DFT results

| formula | symmetry | method | result |
|---|---|---|---|
| hexagonal Ba₂SrZn₆ | P6/mmm | r²SCAN | barium electric field gradient (Vzz) -7.73 ×10²¹ V/m²; η of the EFG at Ba 0.00; absolute value of the nuclear quadrupole coupling constant of barium 44.1 MHz; highest zero-field quadrupole resonance frequency of the Ba nuclei 22.1 MHz; strontium electric field gradient (Vzz) -2.34 ×10²¹ V/m²; η of the EFG at Sr 0.00 |
| rhombohedral FrK₂Ag₃P₂ | R3̄m | r²SCAN+rVV10 | francium electric field gradient (Vzz) -9.90 ×10²¹ V/m²; η of the EFG at Fr 0.00; potassium electric field gradient (Vzz) 0.40 ×10²¹ V/m²; η of the EFG at K 0.00; absolute value of the nuclear quadrupole coupling constant of potassium 0.577 MHz; highest zero-field quadrupole resonance frequency of the K nuclei 0.289 MHz |